Computed values

LaRuGe3 (lanthanum ruthenium germanide) (space group I4mm, #107)
functional: DFT (r2SCAN)
S_vib at 50 K: 20.0 J/(mol K)
S_vib at 100 K: 64.0 J/(mol K)
S_vib at 200 K: 133.5 J/(mol K)
S_vib at 298 K: 179.5 J/(mol K)
S_vib at 600 K: 264.5 J/(mol K)
S_vib at 1000 K: 327.5 J/(mol K)

cobalt carbodiimide (CoCN2) (space group P63/mmc, #194)
functional: DFT (r2SCAN)
S_vib at 50 K: 2.8 J/(mol K)
S_vib at 100 K: 14.4 J/(mol K)
S_vib at 200 K: 42.8 J/(mol K)
S_vib at 298 K: 67.2 J/(mol K)
S_vib at 600 K: 120.0 J/(mol K)
S_vib at 1000 K: 164.8 J/(mol K)

Sc2YN3 (space group P-3m1)
functional: PET-OMAD-S (machine-learned potential)
wavenumber of the lowest-lying optical phonon at the Brillouin zone centre (negative if imaginary): 151.9 cm^-1
average linear thermal expansion coefficient at 300 K: 8.839 ppm/K
CTE perpendicular to c at 300 K: 10.57 ppm/K
linear thermal expansivity along c at 300 K: 5.383 ppm/K
Grüneisen coefficient at a temperature of 300 K: 1.860
heat capacity C_p at 300 K: 118.92 J/(mol K)

a-Si21.4Sr9Al7.1O62.5
functional: r2SCAN+rVV10
remark: a learned potential made the glass
vibrational contribution to the entropy at 300 K: 2.03 k_B per atom
zero point energy E_ZP: 91.6 meV atom⁻¹

ThCr2Si2-type As2LaNi2, -0.75% biaxial strain in the (001) plane
functional: PBEsol+DMFT
Sommerfeld coefficient γ: 7.095 mJ/(mol K²)

Al9BaCsMg7N16Sr2 (space group P1, #1)
functional: r2SCAN, harmonic, at constant volume
harmonic heat capacity C_V at 298 K (r2SCAN): 637 J/(mol K)

Sc11Zn4Al9 (space group Cmmm)
functional: DFT (r2SCAN)
formation energy relative to the convex hull: 21 meV atom⁻¹
energy of cohesion: 3.89 eV/atom
electronic DOS g(E_F): 0.50 per eV per atom
bare linear specific-heat coefficient γ_b: 28.3 mJ/(mol K²)
density: 3.68 g/cm³

amorphous Ca80Al20
functional: DFT (r2SCAN)
remark: a learned potential made the glass
electronic DOS g(E_F): 0.93 per eV per atom
band-structure Sommerfeld coefficient γ_band: 2.6 ×10⁻⁴ k_B/K per atom

Cs3NaU2Se6 (cesium sodium uranium selenide) (space group C2/m, #12)
functional: r2SCAN+rVV10
formation energy relative to the convex hull: 0.0 meV atom⁻¹
energy of cohesion: 4.23 eV/atom
electronic DOS g(E_F): 0.18 per eV per atom
bare linear specific-heat coefficient γ_b: 5.0 mJ/(mol K²)
density: 5.76 g/cm³
formation energy E_f calculated with spin–orbit coupling (SOC): -1.603 eV/atom

PdCuZn2 (space group P4/mmm)
functional: DFT (r2SCAN)
formation energy relative to the convex hull: 22 meV atom⁻¹
energy of cohesion: 3.07 eV/atom
electronic DOS g(E_F): 0.31 per eV per atom
bare linear specific-heat coefficient γ_b: 2.92 mJ/(mol K²)
density: 9.44 g/cm³

Ag-Zn compound Ag3Zn2 (space group Fdd2, #43)
functional: DFT (r2SCAN)
formation energy relative to the convex hull: 22 meV atom⁻¹
energy of cohesion: 2.33 eV/atom
electronic DOS g(E_F): 0.21 per eV per atom
bare linear specific-heat coefficient γ_b: 2.50 mJ/(mol K²)
density: 9.43 g/cm³

Mo-W-Al compound Mo5W4Al (space group P4/mmm, #123), on the lattice of Ta5W4Al
functional: PBEsol+DMFT
Sommerfeld coefficient γ: 19.22 mJ/(mol K²)

LuTi2Co3 (space group P4/mmm)
functional: PBEsol+DMFT
Sommerfeld coefficient γ: 25.782 mJ/(mol K²)

Co2Si3, (0001) film, about 9 Å thick, with Al for the outermost Si
functional: PBEsol+DMFT
Sommerfeld coefficient γ: 4.140 mJ/(mol K²)

Sc-Cu-Ga compound Sc3CuGa5 (space group P-62m, #189)
functional: DFT (r2SCAN)
formation energy relative to the convex hull: 0.0 meV atom⁻¹
energy of cohesion: 3.98 eV/atom
electronic DOS g(E_F): 0.47 per eV per atom
bare linear specific-heat coefficient γ_b: 9.99 mJ/(mol K²)
density: 5.94 g/cm³

Ti-Mn-Fe compound Ti4Mn3Fe (space group Im-3m, #229), double counting: fixed, bands: r2scan, kelvin: 600
functional: r2SCAN+DMFT at 600 K with a fixed double counting
magnetic-ion contribution to the states at the poorer edge of the DMFT gap (0 if there is no gap or a wide band sets it): 0.00 %
electronic heat capacity coefficient by DMFT: 20.0 mJ/(mol K²)